DFT results

r2SCAN with HSE06 band edges gives a S-for-N substitution in aluminum nitride (AlN) (F-43m) (in the growth that favours it most) a formation energy with Fermi level at valence band top (charge +1) of -1.78 eV and a formation energy with Fermi level at valence band top (charge 0) of 2.69 eV. r2SCAN gives TmPd2Si2 (thulium palladium silicide) (I4/mmm) a rms displacement along one axis at 298 K (Tm) of 0.081 Å, a rms displacement along one axis at 298 K (Pd) of 0.079 Å and a rms displacement along one axis at 298 K (Si) of 0.076 Å. PBEsol predicts that KAcPH (P4/nmm) has a formation energy of -0.7 eV per atom. r2SCAN+D4 gives silica (SiO2) (P6322) (+3.38% shear strain between [11-20] and [1-100]) a lowest optical phonon at the zone centre (negative if imaginary) of 18.20 cm⁻¹ and a long-wavelength refractive index (mean over directions) of 1.452. Measurements on unstrained SiO2 (amorphous, fused quartz) find a refractive index of 1.46 (visible). HSE06 predicts that the Ba 3d5/2 core level of BaIr2B2 (I4/mmm) has a binding energy from the Fermi level of 775.71 eV. r2SCAN+rVV10 predicts that KReH2Cl8 (P-1) has an electrons per atom (filled shells, Cl 3p) of 5.3 and a band centre from the valence band top (filled shells, Cl 3p) of -2.72 eV. r2SCAN gives the (101) surface of K2AlF5 (P4/mmm) (ending in KF over 2 F, from the bulk band edges) a surface ionization energy of 7.2 eV. PBEsol gives Li2AlF5 (lithium aluminum fluoride) (P4/mmm) (remark: doubtful: the cell is unstable against strain in DFT) an elastic constant C11 of 78.60 GPa, an elastic constant C12 of 4.42 GPa, an elastic constant C13 of 5.01 GPa, an elastic constant C33 of 180.2 GPa and an elastic constant C44 of -50.88 GPa.